cubic BTO, Vac_O^×, O-rich | r²SCAN (remark: Another defect let the crystal relax to a form that is 6 meV per atom lower, so the crystal is unstable at 0 K, and these numbers are for the undistorted form) | unrelaxed formation energy: 6.36 eV | change of net moment: 0.0 μB
SnCu4Mn in F-43m, #216 | r²SCAN | bulk modulus: 126 GPa
Co3Ta in Pmma, #51, no spin | r²SCAN | formation energy: 0.1 eV/atom
InPt2Mg3La3 in P-62m, #189 | r²SCAN | reflectance (450 nm): 51 % | reflectance (550 nm): 54 % | reflectance (633 nm): 61 % | reflectance (650 nm): 62 %
Ga5Sb3N6As2 in P3m1, #156, on the lattice of Ga5Al3N6As2 | MACE-MPA-0 (machine-learned potential) | lowest optical phonon at the zone centre (negative if imaginary): -55.86 cm⁻¹
In3BiTe6 in P1, #1 | r²SCAN+rVV10 | density: 6.16 g/cm³ | energy above competing phases: 19 meV/atom | cohesive energy: 2.91 eV/atom | states at Fermi level: 0.05 per eV per atom
RuAgBrCl6 in P1, #1 | r²SCAN+rVV10 | formation energy: -0.6 eV/atom
PtSi2 in Cmce, (311) surface | r²SCAN | work function: 4.8 eV
C7H6N4NiS2 in P21/c, #14 | r²SCAN+rVV10 | bulk modulus: 18 GPa
Cu4ScP2 in R-3m, #166 | r²SCAN | unscreened plasma energy of free electrons: 4.07 eV | least unscreened plasma energy over polarisations: 3.79 eV | lowest plasmon: 0.91 eV | interband onset: 0.97 eV | width of clear window above plasmon: 0.06 eV | sunlight absorbed by an opaque piece: 49 %
K2ZnZrS4 in P2/m | PET-MAD-S 1.6 (machine-learned potential) | formation energy: -1.5 eV/atom
zincite (zinc oxide), Ag_Zn-N_O | HSE (remark: at or just beyond a band edge in HSE06) | transition level above valence band (-1/-2): 2.73 eV | transition level below conduction band (-1/-2): -0.20 eV
a-Si0.6B0.27N0.13 (ρ = 2.103 g/cm³) | r²SCAN+rVV10 (remark: a learned potential made the glass) | pressure: -4.1 GPa
V4C2SbS in P-6m2 | r²SCAN | states at the Fermi level: 0.61 per eV per atom
P6/mmm NbB2(0001) on Pm-3m PbTiO3(100) | r²SCAN+rVV10 | shortest distance across: 2.14 Å | interface dipole: 0.764 eV
Pb3ZnSTe2Se in Pm, -1.2% uniaxial strain along [001] | r²SCAN | energy relative to the unstrained cell: 0.377 meV/atom | uniaxial stress, positive in tension: -0.322 GPa
half-Heusler SnAuSc, at 300 K | r²SCAN | median free path (heat carriers): 120 nm | median speed (heat carriers): 2.1 km/s | median lifetime (heat carriers): 50 ps
LaAsSb in P4/nmm, #129 | r²SCAN | volume: 28 Å³/atom
MgCr4S8 in R-3m | r²SCAN with spin–orbit coupling | magnetic hardness parameter: 0.72 | bound on the energy product: 48 kJ/m³ | spin magnetisation: 0.49 T
CrMn3Se6 in R3, #146 | r²SCAN | bulk modulus: 73 GPa
NbSi5C6 in P3m1, #156 | r²SCAN | formation energy: -0.2 eV/atom
RuLaAsF in P4/nmm, #129 | r²SCAN | mean interband ε2 from 800 to 2500 nm: 6.5
Pt3Rb2S4 in Fmmm, #69, H_i, in the growth that favours it most | r²SCAN+rVV10 with HSE06 band edges | formation energy with Fermi level in mid gap: 1.95 eV
La2MgIn8 in P4/mmm | r²SCAN | colour CIELAB (L*): 88 | colour CIELAB (a*): -1 | colour CIELAB (b*): 5 | colour CIELAB (C*): 5
GaPSe4 in P21/c, #14 | r²SCAN+rVV10 shifted to the HSE06 gap | refractive index at long wavelengths: 2.54 | electronic permittivity: 6.44 | refractive index at 589 nm: 2.73 | birefringence at long wavelengths: 0.123 | birefringence at 589 nm: 0.154 | onset of direct absorption at 1 per μm: 2.83 eV
CdGaF5·7H2O in P-1, #2 | r²SCAN+rVV10 | electrons per atom (filled shells, Cd 4d): 10 | band centre from the valence band top (filled shells, Cd 4d): -5.05 eV | electrons per atom (filled shells, Ga 4s): 0.4 | band centre from the valence band top (filled shells, Ga 4s): -6.01 eV | electrons per atom (filled shells, Ga 4p): 0.6 | band centre from the valence band top (filled shells, Ga 4p): -3.88 eV
Ba3Ag3InTe6 in Cmc21 | r²SCAN+rVV10 | hole mass (along a): 0.22 m_e | hole mass (along c): 1.1 m_e | hole mass (along b): 5.5 m_e
MoCaLiF6 in P42nm, #102 | HSE | calculated band gap: 4.5 eV
ScCuSe2 in C2/m, #12 | r²SCAN | elastic constant (C44): 31.2 GPa | elastic constant (C55): 31.9 GPa | elastic constant (C66): 35.9 GPa | elastic constant (C15): 6.5 GPa | elastic constant (C25): -5.0 GPa | elastic constant (C35): -3.2 GPa
Heusler AlHfNi2 in Fm-3m, #225 | DFT-LDA | magnetic moment: 0.0 μB/atom
CdHClF2 in P21/m, #11 | r²SCAN+rVV10 | distance to the next valence band: 0.00 eV
La4Sb2Te in I-42d, #122, 121Sb nuclear gamma resonance (NGR) spectrum | r²SCAN+rVV10 | isomer shift against InSb (Sb): 1.36 mm/s | quadrupole coupling (Sb): -2.43 mm/s | field gradient Vzz (Sb): 5.54 ×10²¹ V/m² | field gradient's asymmetry (Sb): 0.33